Q: What does DFT-PBEsol give for ordered ZnSe0.5Te0.5 (P-4m2)?
A: The unit cell volume is 100.6 Å³ and the number of atoms in the cell is 4.

Task: estimate the r2SCAN+rVV10 result for V2O5P (P-1).
Answer: volume of the conventional unit cell 159.8 Å³ and number of formula units Z 2

Q: What does DFT-r2SCAN give for KO3Cl phase II (R3m)?
A: The conventional cell volume (hexagonal axes, 15 atoms) is 242.9 Å³.

Task: estimate the DFT-r2SCAN result for Ti2NiTa (P4/mmm).
Answer: unit cell volume 61.97 Å³ and number of formula units Z 1